DFT results

r²SCAN run on Sr2AgIn4Ga3 (P-4m2) finished: CIELAB lightness = 83, a* value = 1, b* coordinate in CIELAB colour space = 2, CIELAB chroma = 2
r²SCAN run on tetragonal Pd3CuZn4 (P4/mmm) finished: CIELAB lightness = 84, a* value = 3, b* coordinate in CIELAB colour space = 13, CIELAB chroma = 13
r²SCAN run on tetragonal Li2Mg2IrAuIn2 (P-4m2) finished: CIELAB lightness = 79, a* value = 8, b* coordinate in CIELAB colour space = 25, CIELAB chroma = 26
r²SCAN run on YCrIn5 (P4/mmm) finished: CIELAB lightness = 83, a* value = 0.00, b* coordinate in CIELAB colour space = -1, CIELAB chroma = 1
r²SCAN run on hexagonal YCu3Zn2 (P6/mmm) finished: CIELAB lightness = 84, a* value = 2, b* coordinate in CIELAB colour space = 18, CIELAB chroma = 18
r²SCAN run on α-ThSi2-type LaGe2 (I41/amd) finished: CIELAB lightness = 79, a* value = -1, b* coordinate in CIELAB colour space = 4, CIELAB chroma = 5
r2SCAN+U run on monoclinic LiV6O13 (C2/m) finished: CIELAB lightness = 49, a* value = 3, b* coordinate in CIELAB colour space = 1, CIELAB chroma = 3
r²SCAN run on Zr2RuSi2 (C2/m) finished: CIELAB lightness = 75, a* value = 1, b* coordinate in CIELAB colour space = 1, CIELAB chroma = 1